Computed values

| formula | space group | functional | result |
|---|---|---|---|
| AlGaTe₅ | I4̄, No. 82 | rSCAN | conventional cell volume 460.7 Å³; number of formula units Z 2 |
| half-Heusler ScAuSn | F4̄3m, No. 216 | SCAN | unit cell volume (12 atoms) 264.4 Å³ |